{"formula": "BaTiN2", "sg": "P21/c", "xc": "r²SCAN+rVV10", "energy of formation [eV/atom]": -1.6}
{"formula": "C10H8Cl2AgI2N2", "sg": "P-1", "xc": "HSE06+D3(BJ)", "remark": "doubtful: it includes the strain energy of another functional's geometry", "energy of formation [eV/atom]": 0.0}
{"formula": "AsOI", "sg": "P-1", "xc": "DFT-LDA", "remark": "doubtful: it includes the strain energy of another functional's geometry", "energy of formation [eV/atom]": -0.9}
{"formula": "HfTaNbIr", "sg": "F-43m", "xc": "RPA@r²SCAN", "energy of formation [eV/atom]": -0.5}
{"formula": "Al2SnTe", "sg": "I-42d", "xc": "r²SCAN+rVV10", "energy of formation [eV/atom]": -0.1}
{"formula": "La2FeS4", "sg": "I-42d", "xc": "r²SCAN+rVV10", "energy of formation [eV/atom]": -1.8}
{"formula": "Y2NpO6", "sg": "Immm", "xc": "r²SCAN+rVV10", "energy of formation [eV/atom]": -3.6}
{"formula": "Nb5RuGe2", "sg": "P-4m2", "xc": "vdW-DF-cx", "remark": "doubtful: it includes the strain energy of another functional's geometry", "energy of formation [eV/atom]": -0.4}